Computed values

Q: What does r2SCAN give for Si3Ti3V2 (space group P6_3/mcm)?
A: The shear modulus is 109 GPa, the Young's modulus is 267 GPa, the Poisson ratio is 0.22, the density is 4.79 g/cm³, the hydrostatic bulk modulus is 161 GPa and the universal anisotropy index is 0.27.

Task: estimate the r2SCAN result for CaGeO5Zr (space group P-1).
Answer: electron mass (at 11° from b) 0.48 m_e, electron mass (at 20° from the normal to the ab plane) 0.56 m_e and electron mass (at 34° from a) 0.79 m_e

Q: What does r2SCAN give for Cs3Cu2P2Rb (space group Pm) (-3.6% (100) biaxial strain) (remark: doubtful)?
A: The mean electronic relative permittivity is 6.187 and the long-wavelength refractive index (mean over directions) is 2.487.

Task: estimate the r2SCAN result for Ba2Ga4MgSn3 (space group P-4m2).
Answer: quadrupole coupling size (Mg) 3.67 MHz and highest NQR line (Mg) 1.10 MHz

Task: estimate the r2SCAN result for Co3Nb2Ni3 (space group Pmmm).
Answer: volume 11.9 Å³ per atom

Task: estimate the r²SCAN+rVV10 result for NaSbSn (space group P6_3mc).
Answer: volume 31.2 Å³ per atom

Q: What does r²SCAN+rVV10 give for the (13-1) surface of AgBS2 (space group C2/c) (ending in S over B)?
A: The outer atoms move out from slab middle (S) is -0.06 Å.

Task: estimate the r2SCAN result for Cu6IO8Sc (space group Fm-3m).
Answer: formation energy -1.22 eV per atom

Q: What does r²SCAN+rVV10 give for amorphous Hf70Ta16Si14 oxide (remark: a learned potential made the glass)?
A: The density is 8.245 g/cm³, the Young's modulus is 140.036 GPa, the mean coordination of the cations is 6.088, the mean bond length is 2.050 Å and the formation energy is -3.493 eV/atom.

Q: What does r2SCAN give for CaInMgZn (space group F-43m) (remark: metallic, and in good metals electrons carry most of the heat)?
A: The bulk over shear modulus is 1.80, the longitudinal sound speed is 4.16 km/s, the transverse sound speed is 2.35 km/s, the mean sound speed is 2.61 km/s, the Debye temperature is 275 K and the minimum lattice thermal conductivity is 0.61 W/(m K).

Task: estimate the r2SCAN result for CoFeMnNb (space group F-43m).
Answer: shear modulus 81 GPa and Young's modulus 212 GPa

Task: estimate the rev-vdW-DF2 result for HfTiS3Se (space group Pm) (on the lattice of HfZrS3Se) (remark: doubtful: the gap is so narrow that the bands may be inverted).
Answer: hole mass (harmonic mean over directions) 0.668 m_e